{"formula": "La6YAg5", "sg": "Cmmm", "xc": "r²SCAN", "partial DOS of La 5d states at EF per eV and La atom": 1.03, "partial DOS of La 4f states at EF per eV and La atom": 0.10, "partial DOS of Y 4d states at EF per eV and Y atom": 0.86, "partial DOS of Ag 4d states at EF per eV and Ag atom": 0.071}